amorphous silicon lanthanum oxynitride (La/(Si+La) = 0.35, N/(N+O) = 0.55) by r²SCAN+rVV10 (remark: a learned potential made the glass) → ion-clamped dielectric constant 4.10, relative permittivity ε_r (static) 14.7
amorphous Zn₀.₆₉Ga₀.₂₂In₀.₀₉Ox by r²SCAN+rVV10 (remark: a learned potential made the glass) → ion-clamped dielectric constant 4.06, relative permittivity ε_r (static) 13.9